Calculated properties

* rhombohedral Mg$_2$AlBiO$_6$ (#146): HSE cell volume V (hexagonal axes, 30 atoms) 315.3 Å³, volume per atom 10.51 Å³
* tetragonal TiRhCoAl (#99): PET-OMAD-S (machine-learned potential) cell volume V 51.74 Å³, number of formula units Z 1
* L12 ThRh$_3$: SCAN cell volume V (4 atoms) 68.08 Å³
* monoclinic InGaS$_2$Se (#8): vdW-DF2 cell volume V 275.9 Å³, number of atoms in the cell 10, volume per atom 27.59 Å³